Simulation summary

LiPdGa (space group P-3m1) by DFT-r2SCAN -> mean Bader basin volume (Li) 3.3 Å³, mean Bader basin volume (Pd) 22.3 Å³, mean Bader basin volume (Ga) 16.4 Å³
Co3Ti3Te2O16 (space group Cm) by r2SCAN+U -> mean Bader basin volume (Co) 8.5 Å³, mean Bader basin volume (Ti) 6.9 Å³, mean Bader basin volume (Te) 8.6 Å³, mean Bader basin volume (O) 13.5 Å³
TaNiPt4 (space group Cmmm) by DFT-r2SCAN -> mean Bader basin volume (Ta) 11.4 Å³, mean Bader basin volume (Ni) 10.5 Å³, mean Bader basin volume (Pt) 16.8 Å³
half-Heusler ScNiSb (space group F-43m) by DFT-r2SCAN -> mean Bader basin volume (Sc) 11.2 Å³, mean Bader basin volume (Ni) 16.6 Å³, mean Bader basin volume (Sb) 28.3 Å³
Ca2PdIn8 (space group P4/mmm) by DFT-r2SCAN -> mean Bader basin volume (Ca) 14.3 Å³, mean Bader basin volume (Pd) 21.9 Å³, mean Bader basin volume (In) 27.3 Å³
Ni7Ge (space group Fm-3m) by DFT-r2SCAN -> mean Bader basin volume (Ni) 10.6 Å³, mean Bader basin volume (Ge) 12.2 Å³
TiTa5W4 (space group P4/mmm) by DFT-r2SCAN -> mean Bader basin volume (Ti) 11.8 Å³, mean Bader basin volume (Ta) 16.3 Å³, mean Bader basin volume (W) 19.2 Å³
FeRuO4 (space group P21/c) by r2SCAN+U -> mean Bader basin volume (Fe) 7.5 Å³, mean Bader basin volume (Ru) 9.7 Å³, mean Bader basin volume (O) 11.5 Å³